Calculated properties

compound & space group & case & functional & remark & result \\
\hline
C$_{10}$H$_{10}$N$_2$O$_7$S$_2$Zn$_2$ & C2/c, monoclinic & - & r²SCAN+rVV10 & - & first-neighbor distance r(H–O) 0.97 Å; first-neighbor distance r(H–C) 1.08 Å; first-neighbor distance r(N–C) 1.34 Å; NN C–C separation 1.38 Å; first-neighbor distance r(O–S) 1.53 Å; first-neighbor distance r(Zn–O) 1.94 Å \\
Cs$_2$NaO$_4$V & P2$_1$/m, monoclinic & temperature: 300 & Boltzmann equation in the hybrid HSE06 & - & average phonon linewidth-to-frequency ratio at room temperature from the Boltzmann transport equation with HSE06 8.13 % \\
Zr2Ni3RhSi4 & P-4m2 & - & DFT (r2SCAN) & - & bulk modulus 190 GPa \\
ordered Cd$_{0.8}$Zn$_{0.2}$O & I4, tetragonal & - & HSE06 + SOC & - & a-axis Seebeck coefficient α$_a$ (undoped, T = 600 K) -618 uV/K; a-axis Seebeck coefficient α$_a$ (undoped, T = 900 K) -396 uV/K; undoped c-axis Seebeck coefficient at 600 K -572 uV/K; undoped c-axis Seebeck coefficient at 900 K -338 uV/K \\
Al$_3$SbTe$_3$ & Cm, monoclinic & temperature: 300 & Boltzmann equation in PET-MAD, on a structure that the potential relaxed and DFT didn't & - & directionally averaged lattice contribution to the thermal conductivity at room temperature (MLFF + BTE) 6.48 W/(m·K); phonon thermal conductivity in the direction of highest conductivity at room temperature from Boltzmann transport calculations with an ML potential 9.37 W/(m·K); smallest eigenvalue of κ$_{lat}$ (ML potential, phonon BTE, T = 300 K) 4.50 W/(m·K); κ$_L$ anisotropy (max/min) at room temperature from the phonon BTE with an ML potential 2.08; direction-averaged LTC in the isotopically pure limit at room temperature (MLP-based phonon BTE) 6.80 W/(m·K); MLIP-predicted mean relative line width of the phonon modes at room temperature from the Peierls-Boltzmann equation 0.60 % \\
AsLa$_4$S$_3$ & Pm$\bar{3}$m, cubic & - & r²SCAN+rVV10 & - & calculated energy band gap 0.00 eV \\
As$_2$CaRh$_2$ & I4/mmm, tetragonal & (105) surface plane & DFT (r2SCAN) & - & WF 3.47 eV \\
Au$_4$Cu$_3$InSn$_4$ & C2/m, monoclinic & - & rev-vdW-DF2 & doubtful: it includes the strain energy of another functional's geometry & ΔH$_f$ 0.01 eV atom⁻¹ \\
wurtzite MgO & P63mc & - & DFT (r2SCAN) & - & vibrational Helmholtz energy A$_{vib}$ at 50 K 76 meV atom⁻¹; vibrational Helmholtz energy A$_{vib}$ at 100 K 75 meV atom⁻¹; vibrational Helmholtz energy A$_{vib}$ at 200 K 70 meV atom⁻¹; vibrational Helmholtz energy A$_{vib}$ at 298 K 58 meV atom⁻¹; vibrational Helmholtz energy A$_{vib}$ at 600 K -12 meV atom⁻¹; vibrational Helmholtz energy A$_{vib}$ at 1000 K -160 meV atom⁻¹ \\
Ge2VN4 & P63/mmc & - & DFT (r2SCAN) & - & ρ 5.33 g/cm^3; decomposition energy ΔE$_d$ (compound minus competing phases) 110 meV atom⁻¹; cohesive energy 4.90 eV atom⁻¹; total DOS at the Fermi energy 0.02 per eV per atom \\
Ga$_5$PtZr & P4/mmm, tetragonal & - & DFT (r2SCAN) & metallic, and in good metals electrons carry most of the heat & κ$_e$ at room temperature (Wiedemann–Franz, PBEsol) 13 W/(m·K); ratio of bulk modulus to shear modulus 2.94; speed of sound (longitudinal) 4.36 km s⁻¹; shear-wave speed c$_s$ 2.11 km s⁻¹; v$_m$ 2.37 km s⁻¹; θ$_D$ 273 K; minimum lattice thermal conductivity 0.71 W/(m·K) \\
Ti3P-type SiTa$_3$ & - & - & DFT (r2SCAN) & - & net magnetic moment μ 0.00 Bohr magnetons per atom \\